Computed values

samarium vanadate (SmVO4) (I4_1/a, no. 88), absolute temperature 600 K by r2SCAN => cutoff frequency for 50% of the phonon heat transport in 100 nm grains 81 1/cm, cutoff frequency for 90% of the phonon heat transport in 100 nm grains 321 1/cm
Ho-211 (BaHo2CuO5), absolute temperature 600 K by r2SCAN => cutoff frequency for 50% of the phonon heat transport in 100 nm grains 57 1/cm, cutoff frequency for 90% of the phonon heat transport in 100 nm grains 185 1/cm